Calculated properties

| Compound | Symmetry | System | Functional | Remark | Result |
|---|---|---|---|---|---|
| zirconium fluoride (ZrF$_4$) | P2$_1$/c | $\mathrm{Cu_{i}}$ | r2SCAN with HSE06 band edges | further charges may be stable | unpaired electrons (charge +3) 2; unpaired electrons (charge +2) 1; unpaired electrons (charge +1) 0.00; unpaired electrons (charge 0) 1 |
| Ca$_3$N$_3$V | Cmcm | - | HISS | - | computed widest gap near the Fermi level 2.373 eV; computed gap between filled and empty levels 2.373 eV |